{"compound": "sapphire (Al2O3)", "system": "Hf-Hf pair (HfAl–HfAl)", "method": "HSE06", "remark": "some electrons of Hf_Al–Hf_Al(-3) may be the host's own", "net spin moment (charge -3) [μB]": 1}
{"compound": "monoclinic HfO2", "space_group": "P2_1/c, #14", "system": "F-Ba pair (F(i)–Ba(Hf))", "method": "HSE06", "remark": "Ba_Hf–F_i can rearrange into a lower defect", "net spin moment (charge 0) [μB]": 1, "net spin moment (charge -1) [μB]": 0, "net spin moment (charge -3) [μB]": 0}
{"compound": "alpha-SnO", "system": "N-F pair (NO–FO)", "method": "HSE06", "net spin moment (charge 0) [μB]": 0}
{"compound": "4H-SiC", "system": "complex formed by Si-site vanadium and a C-on-Si antisite defect", "method": "HSE06", "net spin moment (charge +1) [μB]": 0, "net spin moment (charge 0) [μB]": 1, "net spin moment (charge -1) [μB]": 2}
{"compound": "diamond-cubic Ge", "system": "O-In pair (O(i)–In(Ge))", "method": "HSE06", "net spin moment (charge -1) [μB]": 0}
{"compound": "zincblende AlAs", "space_group": "F-43m, #216", "system": "Te-Te pair (TeAs–TeAs)", "method": "HSE06", "net spin moment (charge +2) [μB]": 0}
{"compound": "monoclinic ZrO2", "space_group": "P2_1/c, #14", "system": "Mg-Ga pair (MgZr–GaZr)", "method": "HSE06", "remark": "the host may rearrange around Ga_Zr–Mg_Zr(-1)", "net spin moment (charge -1) [μB]": 0}
{"compound": "diamond cubic Si", "system": "Pt at a substitutional site (PtSi)", "method": "HSE06", "remark": "another spin is within 0.1 eV", "net spin moment (charge 0) [μB]": 0, "net spin moment (charge -1) [μB]": 3}